Calculated properties

* rhodium homoepitaxy on the (100) surface at a growth temperature of 520 K and a growth rate of 0.05 ML/s: PBE barriers and bonds in kinetic Monte Carlo log10 of the islands per cm² 12.75, seed left bare at 1 ML 11.0 %